Q: What does r²SCAN give for Sr5Ga2Sn (space group I4/mcm, No. 140)?
A: The states at the Fermi level is 0.53 per eV per atom.

Task: estimate the HSE06 result for AgCuBrCl2 (space group P-1).
Answer: sizes of the largest moments within atomic spheres (Cu) 0.62 μB and sizes of the largest moments within atomic spheres (Cl) 0.15 μB

Q: What does r²SCAN give for La2FeAuC (space group P4/mmm)?
A: The states at the Fermi level is 0.56 per eV per atom.

Q: What does MS2 give for Mg4PdZn2 (space group R-3m, No. 166)?
A: The density of states within about 0.2 eV of the Fermi level is 0.305 states/eV per atom.

Q: What does r2SCAN+rVV10 give for C6H2O2Br4 (space group P2_1/c, No. 14)?
A: The mean Bader charge (C) is 0.20 e, the mean Bader charge (H) is 0.63 e, the mean Bader charge (O) is -1.21 e and the mean Bader charge (Br) is -0.02 e.

Task: estimate the r2SCAN+rVV10 result for C2/m TaAs2(20-1) on P-3m1 CaMg2Bi2(10-11) (remark: this method failed a lab check: work of separation).
Answer: work of separation 0.794 J/m²

Q: What does r2SCAN shifted to the HSE06 gap give for EuMnOS (space group P6_3mc, No. 186)?
A: The refractive index at long wavelengths is 2.59, the electronic permittivity is 6.72, the refractive index at 589 nm is 2.65, the birefringence at long wavelengths is 0.080, the birefringence at 589 nm is 0.446 and the onset of direct absorption at 1 per μm is 1.75 eV.

Q: What does r²SCAN give for Rh14CuZn (space group P4/mmm, No. 123)?
A: The interband ε2 (3 eV) is 16 and the interband ε2 (5 eV) is 4.3.

Q: What does r2SCAN and HSE06 give for Sm3MnAlS7 (space group P6_3, No. 173)?
A: The largest shear thickness coupling k2 is 9.1 %, the largest clamped film e31f is 0.79 C/m² and the largest harvesting figure is 3.5 GPa.

Q: What does r2SCAN+U give for BiCrWO6 (space group P4_2nm, No. 102) (calculated at 300 K)?
A: The frequency below which heat is carried in 100 nm grains (50%) is 70 cm-1 and the frequency below which heat is carried in 100 nm grains (90%) is 385 cm-1.

Q: What does r2SCAN+U give for Mn5CrO6 (space group P4_2/mmc, No. 131)?
A: The density is 4.52 g/cm³ and the energy above competing phases is 61 meV/atom.

Q: What does r²SCAN give for SrSO4 (space group P6_422, No. 181) (calculated at 600 K)?
A: The lattice thermal conductivity within one 100 nm grain (a) is 1.0 W/(m K) and the lattice thermal conductivity within one 100 nm grain (b) is 1.0 W/(m K).

Q: What does r²SCAN give for SrPt2Ga (space group R-3m, No. 166)?
A: The reflectance (450 nm) is 50 %, the reflectance (550 nm) is 57 %, the reflectance (633 nm) is 61 % and the reflectance (650 nm) is 62 %.

Q: What does HSE06 + SOC give for electrons in ZrTeO5 (space group C2/c)?
A: The highest power factor over relaxation time (with a coefficient of at least 100 microvolt per K, 900 K) is 19 ×10¹⁰ W/(m K² s).

Q: What does r2SCAN+U give for BiMnO(AsO4) (space group P-1) (at 300 K)?
A: The lattice thermal conductivity (a) is 3.1 W/(m K), the lattice thermal conductivity (b) is 3.1 W/(m K) and the lattice thermal conductivity (c) is 2.7 W/(m K).

Task: estimate the r²SCAN result for Sc3SiC3 (space group Cmcm, No. 63).
Answer: net moment 0.00 μB/atom

Task: estimate the r2SCAN+U+rVV10 result for Mg2NiCl6 (space group C2/m, No. 12).
Answer: nearest neighbours (Ni–Cl) 2.41 Å and nearest neighbours (Mg–Cl) 2.48 Å

Q: What does HSE06 give for K2MnSi3O8 (space group P1)?
A: The sizes of the largest moments within atomic spheres (Mn) is 4.06 μB.

Q: What does r2SCAN+rVV10 give for Cs2TeBr4Cl2 (space group I4/mmm, No. 139)?
A: The elastic constant (C11) is 29.1 GPa, the elastic constant (C12) is 6.9 GPa, the elastic constant (C13) is 10.6 GPa, the elastic constant (C33) is 23.3 GPa, the elastic constant (C44) is 10.7 GPa and the elastic constant (C66) is 5.7 GPa.

Task: estimate the r²SCAN result for F on O's site next to a vacancy of N in Si2N2O (space group Cmc21) (remark: F_O–v_N can rearrange into a lower defect).
Answer: metastable transition level above valence band (+2/+1) 1.38 eV

Q: What does LDA give for the Ag3AsS4 (100) surface (space group Pmn2_1, No. 31) (7.7 Å thick)?
A: The calculated band gap is 1.44 eV.

Q: What does r2SCAN+rVV10 give for K2ThSnS4 (space group P2/m)?
A: The hole mass (at 6° from a) is 0.31 m_e, the hole mass (along b) is 1.3 m_e and the hole mass (at 6° from the normal to the ab plane) is 3.2 m_e.

Q: What does r2SCAN+rVV10 give for Fr3BAsP (space group Cc, No. 9)?
A: The energy above hull is 0.0 meV/atom, the density is 5.56 g/cm³ and the formation energy with spin-orbit coupling is -0.508 eV/atom.

Q: What does r2SCAN+U shifted to the HSE06 gap give for NaFe(PO4)F (space group C2/c, No. 15)?
A: The onset of direct absorption at 1 per μm is 3.80 eV, the calculated onset above band gap is 0.13 eV, the onset of direct absorption at 10 per μm is 4.04 eV, the direct absorption at 589 nm is 0.00 per μm and the efficiency of an ideal solar cell 0.5 μm thick by direct absorption is 0.3 %.